First-principles data

At the PET-MAD, by classical dynamics level, ZrNb5C4 (C2/m) (temperature: 1600) shows an average coefficient of linear thermal expansion between 300 K and 1600 K from MD simulations using a universal machine-learning potential of 7.4 ppm/°C.